Computed values

AgBi₂RhO₆ (#146); r²SCAN + spin-orbit coupling (remark: The undoped crystal's own electrons and holes change the coefficient by 10 μV/K or more up to 10¹⁹ per cm³ at 300 K, up to 10²⁰ at 600 K and up to 10²¹ at 900 K, and the second set's often at heavier doping and lower temperature too. Those values, of which some even have their sign reversed, hang on the gap, and on giving electrons and holes the same relaxation time. r2SCAN usually makes a gap too narrow. HSE06 gives these bands a gap of 0.86 eV); Seebeck coefficient S of the undoped material at 300 K -146 μV/K; Seebeck coefficient S of the undoped material at 600 K -114 μV/K; Seebeck coefficient S of the undoped material at 900 K -100 μV/K
BaY2O4 (Fd-3m); DFT (r2SCAN); maximum polar LO phonon wavenumber 553 cm⁻¹
Ga₄SnO₇ (#31), H interstitial defect; r²SCAN with HSE06 band edges; charge-state transition level (+/-) referenced to the VBM 3.05 eV; charge-state transition level (+/-) under the CBM 0.85 eV
Cd₃Be₂S₄Se (#160); MACE-MPA-0 (machine-learned potential) (remark: without LO-TO splitting); highest-frequency Γ mode without LO–TO splitting 584 cm⁻¹
Rb₄AmO₄ (#12); DFT (r2SCAN); Bader volume averaged over Rb sites 27.8 Å^3; Bader volume averaged over Am sites 17.0 Å^3; Bader volume averaged over O sites 16.5 Å^3
Ti₂W₅ (#69); EAM (force field); minimum optical phonon frequency ω_min at the Γ point (imaginary modes negative) 36.66 cm⁻¹
BiIn₂Se₄ (#74); r²SCAN+rVV10; CIELAB lightness L* 64; a* coordinate in CIELAB color space -1; CIELAB yellow-blue coordinate b* -6; metric chroma C*_ab 6
orthorhombic BeSiN2 (Pna21); LAK; E_f -1.30 eV per atom
HfZrNi (Fmmm); DFT (r2SCAN); unscreened plasma frequency 2.51 eV; root-mean-square Fermi velocity 2.46 ×10⁵ m/s; electrical resistivity times electron MFP 20.8 ×10⁻¹⁶ Ω m²; min. plasma freq. 2.46 eV; maximum plasma energy ħω_p 2.53 eV; best-axis ρλ 20.1 ×10⁻¹⁶ Ω m²
Li5TaO5 (C2/m), F on O's site, site 4i at 0.16 0 0.82; r²SCAN with HSE06 band edges (remark: further charges may be stable); photoluminescence linewidth at 300 K for recombination of a valence-band hole with the defect in charge state 0 0.74 eV
La2TeS2 (Immm); r²SCAN+rVV10 shifted to the HSE06 gap; refractive index n_a at 589 nm 2.70; index of refraction along b at a wavelength of 589 nm 2.39; refractive index along the c axis at 589 nm 2.56
LiSr₂(CN₂)Br₃ (#227); DFT (r2SCAN); asymmetry parameter of the electric field gradient at Br 0.19; absolute value of the nuclear quadrupole coupling constant of bromine 28.7 MHz; highest zero-field quadrupole resonance frequency of the Br nuclei 14.4 MHz
Pd8Zn2Se (Immm); DFT (r2SCAN); optical absorption per unit volume of a small spherical particle in water between 400 and 700 nm 18 μm²/μm³; optical absorption per unit volume of a small spherical particle in water between 700 and 1350 nm 4.8 μm²/μm³
CsBeSbSe₃ (#36); r²SCAN+rVV10; G-modulus 15 GPa; elastic modulus (E) 37 GPa
LiBiAs₂O₇ (#5); r²SCAN shifted to the HSE06 gap + spin-orbit coupling; n_∞ 1.95; ion-clamped dielectric constant 3.79; optical constant n at 589 nm 2.00; double refraction at long wavelengths 0.050; birefringence at a wavelength of 589 nm 0.056; V-number 23
Y3Sc2Al3O12 (Ia-3d); DFT (r2SCAN); centre of the most intense infrared absorption band 659 cm⁻¹; band strength A of the most intense IR absorption 3146 km/mol; total integrated IR intensity 16868 km/mol; maximum polar LO phonon wavenumber 827 cm⁻¹